Simulation summary

formula & symmetry & system & theory & remark & result \\
\hline
CrRh4 & I4/m & -3% biaxial strain in the (001) plane, other dimensions held & MS-B86bl & - & magnetic moment per atom 0.36 μB per atom \\
tetragonal In$_{2}$PtRhBa & P4/nmm & - & r2SCAN & - & Ba 5d partial density of states at the Fermi level per eV per Ba atom 0.39; Rh 4d partial density of states at the Fermi level per eV per Rh atom 0.29; Pt 5d partial density of states at the Fermi level per eV per Pt atom 0.25; In 5s partial density of states at the Fermi level per eV per In atom 0.073; In 5p partial density of states at the Fermi level per eV per In atom 0.48 \\
tetragonal Ti$_{2}$BiLiO$_{6}$ & P4mm & - & r²SCAN+D3(BJ)-ATM & - & lowest optical phonon frequency at Γ (imaginary shown as negative) 65.63 cm⁻¹; mean electronic dielectric constant ε$_{∞}$ 4.852; static refractive index n(0) averaged over directions 2.203; refractive index difference n$_{e}$ − n$_{o}$ -0.037 \\
Hg2BeTe3 & Cmc21 & - & r²SCAN with spin–orbit coupling & The undoped crystal's own electrons and holes change the coefficient by 10 μV/K or more up to 10¹⁸ per cm³ at 900 K, and the second set's often at heavier doping and lower temperature too. Those values hang on the gap, and on giving electrons and holes the same relaxation time. r2SCAN usually makes a gap too narrow. HSE06 gives these bands a gap of 0.93 eV & Seebeck coefficient at zero doping and 300 K with 1/τ(E) ∝ DOS(E) -966 μV K⁻¹; Seebeck coefficient at zero doping and 600 K with 1/τ(E) ∝ DOS(E) -498 μV K⁻¹; Seebeck coefficient at zero doping and 900 K with 1/τ(E) ∝ DOS(E) -332 μV K⁻¹ \\
orthorhombic Nb$_{2}$SrS$_{4}$ & Pbcm & - & r²SCAN shifted to the HSE06 gap & - & refractive index n$_{a}$ at 589 nm 5.33; refractive index n$_{b}$ at 589 nm 3.27; refractive index at 589 nm for light polarized along c 5.09 \\
trigonal Lu$_{2}$La$_{4}$O$_{9}$ & P$\bar{3}$m1 & - & MACE-MPA-0 (machine-learned potential) & - & c$_{11}$ 178.4 GPa; c$_{12}$ 142.7 GPa; c$_{13}$ 79.59 GPa; c$_{33}$ 143.8 GPa; c$_{44}$ 57.09 GPa \\
tetragonal In$_{3}$CuP$_{2}$Se$_{2}$ & P$\bar{4}$m2 & - & PBEsol & - & atomic volume 24.8 Å³ per atom \\
tetragonal GaPt$_{3}$Ac$_{2}$Si$_{4}$ & P$\bar{4}$m2 & - & r2SCAN & - & Ac 6d partial density of states at the Fermi level per eV per Ac atom 0.41; Ac 5f partial density of states at the Fermi level per eV per Ac atom 0.10; Pt 5d partial density of states at the Fermi level per eV per Pt atom 0.17; Ga 4s partial density of states at the Fermi level per eV per Ga atom 0.059; Ga 4p partial density of states at the Fermi level per eV per Ga atom 0.13; Si 3p partial density of states at the Fermi level per eV per Si atom 0.27 \\